crystal & symmetry & theory & remark & electrical conductivity per relaxation time σ/τ of the undoped material at 300 K [×10¹⁸ per Ω m s] & electrical conductivity per relaxation time σ/τ of the undoped material at 600 K [×10¹⁸ per Ω m s] & electrical conductivity per relaxation time σ/τ of the undoped material at 900 K [×10¹⁸ per Ω m s] \\
\hline
ordered Mg$_{0.2}$Hg$_{0.8}$S & #119 & r²SCAN + spin-orbit coupling & The undoped crystal's own electrons and holes change the coefficient by 10 μV/K or more up to 10¹⁹ per cm³ at 600 K and up to 10¹⁹ at 900 K, and the second set's often at heavier doping and lower temperature too. Those values, of which some even have their sign reversed, hang on the gap, and on giving electrons and holes the same relaxation time. r2SCAN usually makes a gap too narrow & 0.0013 & 0.12 & 0.66 \\